{"formula": "strontium ruthenium boride (SrRu2B2)", "sg": "I4/mmm", "xc": "DFT (r2SCAN)", "density of electronic states at εF [per eV per atom]": 0.42}
{"formula": "molybdenum carbide (Mo2C)", "sg": "P-3m1", "xc": "DFT (r2SCAN)", "density of electronic states at εF [per eV per atom]": 0.45}